Computed values

The (110) face of cubic Au$_{2}$HfAl in Fm$\bar{3}$m was studied in DFT (PBEsol), where its work function Φ equals 4.66 eV.

Within r2SCAN meta-GGA, the (11$\bar{2}$0) face of rhombohedral InSbSe$_{2}$ in R$\bar{3}$m (18.7-Å-thick slab) (remark: doubtful) is found to have a work function Φ of 4.10 eV.